DFT results

crystal, symmetry, case, functional, remark, result, measured
InSe, I4/mmm, -, HSE06+SOC, -, undoped Seebeck coefficient with scattering by density of states (300 K) 26 μV/K; undoped Seebeck coefficient with scattering by density of states (600 K) -26 μV/K; undoped Seebeck coefficient with scattering by density of states (900 K) -60 μV/K, -
P63mc GaN(10-10) on P2/c ScTaO4(010), -, -, r²SCAN+rVV10 with HSE06 band edges, -, valence offset (film less substrate) 2.19 eV; conduction offset (film less substrate) -0.404 eV, -
CaMgGeSiN₄, #82, "(1,1) superlattice", BLYP, -, mean electron mass 0.32 electron masses, -
Ba₂LaAl₂P₄, #12, -, r²SCAN+rVV10, -, reflectance (450 nm) 32 %; reflectance (550 nm) 30 %; reflectance (633 nm) 28 %; reflectance (650 nm) 27 %, -
C16 Zr₂Ni, #140, "(110) surface plane, outermost layer a half layer of Zr, subsurface Zr", r²SCAN, -, work function 3.48 eV, -
Zn₂PdPt₃Si₄, #5, -, r²SCAN, -, density of states within about 0.4 eV of the Fermi level 0.268 states/eV per atom; highest zone-centre vibration of the computed cell 419.6 cm⁻¹; energy of mixing from ZnPt2Si2 and ZnPd2Si2 in the C2/m structure -4.080 meV/atom, -
lead zirconate (PbZrO₃), #148, "(0001) surface plane, outermost layer Pb, subsurface 3 O", r²SCAN+rVV10, -, surface energy 0.18 J/m², -
InPSe3S, P1, at 300 K, r²SCAN+rVV10, -, frequency below which heat is carried in 100 nm grains (50%) 36 cm-1; frequency below which heat is carried in 100 nm grains (90%) 63 cm-1, -
K3Zn2F7, I4/mmm, -, r²SCAN, -, gap slope with pressure 27.4 meV/GPa; calculated gap slope with log volume -1.73 eV; calculated least direct gap slope with log volume -3.83 eV; hydrostatic bulk modulus 63.0 GPa, -
CsNiRhF6, P312, -, HSE06, -, calculated least direct gap 4.63 eV, -
K₂PbNb₂O₇, #139, -, r²SCAN, -, mean Bader basin volume (K) 19.1 Å³; mean Bader basin volume (Pb) 19.1 Å³; mean Bader basin volume (Nb) 8.9 Å³; mean Bader basin volume (O) 14.1 Å³, -
ErCo₃B₂, #191, -, r²SCAN, -, shear modulus 143 GPa; Young's modulus 351 GPa; Poisson ratio 0.23; density 9.59 g/cm³; hydrostatic bulk modulus 216 GPa; universal anisotropy index 0.09, -
RbNa₂BO₃, #59, "substitutional silicon on the boron site (Si(B)), in the growth regime where the defect forms most readily", r²SCAN with HSE06 band edges, -, formation energy with Fermi level at valence band top (charge +1) -0.61 eV; formation energy with Fermi level at valence band top (charge 0) 1.83 eV; formation energy with Fermi level at valence band top (charge -1) 5.82 eV, -
La5Sn2C2, Pbam, -, r²SCAN, -, field gradient Vzz (Sn) -8.11 ×10²¹ V/m²; field gradient's asymmetry (Sn) 0.62; field gradient Vzz (C) -3.85 ×10²¹ V/m²; field gradient's asymmetry (C) 0.22, -
Zn₂TaN₃, #36, -, r²SCAN, -, density 7.78 g/cm³; energy above competing phases -107 meV/atom; cohesive energy 4.90 eV/atom, -
wurtzite ZnSe, P63mc, In on Zn's site, HSE06, further charges may be stable, transition level above valence band (+1/0) 2.43 eV; transition level below conduction band (+1/0) 0.02 eV, "ZnSe (F-43m): defect level below the conduction band = 28.9 meV, or 0.0289 eV (for In, donor, Zn site), defect level below the conduction band = 0.029 eV (for In, donor, optical)"